Simulation summary

NaLiPd$_6$ (space group #12)
functional: DFT (r2SCAN)
unit cell volume: 240.6 Å³
number of formula units Z: 2

WN$_2$ (space group #187)
functional: WC
cell volume (3 atoms): 28.49 Å³

Si5Ge3 (space group P-43m)
functional: MACE-MPA-0 (machine-learned potential)
conventional cell volume: 171.0 Å³
number of atoms in the cell: 8
volume per atom: 21.38 Å³

NbPd$_6$Au$_2$ (space group #71)
functional: DFT (r2SCAN)
cell volume (Z = 2): 282.1 Å³